According to r²SCAN, Sc5TiGa6 (space group C2/m) has an energy above hull of 52 meV/atom, a cohesive energy of 4.09 eV/atom, a states at Fermi level of 0.47 per eV per atom, an unenhanced Sommerfeld coefficient of 13.2 mJ/(mol K²) and a density of 5.28 g/cm³. At the r²SCAN level, La2Au3InAl4 (space group P-4m2) shows an energy above hull of 0.0 meV/atom, a cohesive energy of 4.26 eV/atom, a states at Fermi level of 0.38 per eV per atom, an unenhanced Sommerfeld coefficient of 8.9 mJ/(mol K²), a density of 8.50 g/cm³ and a formation energy with spin-orbit coupling of -0.802 eV/atom. According to r²SCAN, CaLaMgGa (space group F-43m) has an energy above hull of 79 meV/atom, a cohesive energy of 2.99 eV/atom, a states at Fermi level of 0.41 per eV per atom, an unenhanced Sommerfeld coefficient of 3.88 mJ/(mol K²) and a density of 4.07 g/cm³. At the r²SCAN level, Ta5NbMn4 (space group P4/mmm) shows an energy above hull of 35 meV/atom, a cohesive energy of 5.98 eV/atom, a states at Fermi level of 0.39 per eV per atom, an unenhanced Sommerfeld coefficient of 9.2 mJ/(mol K²), a density of 13.53 g/cm³ and a formation energy with spin-orbit coupling of -0.084 eV/atom.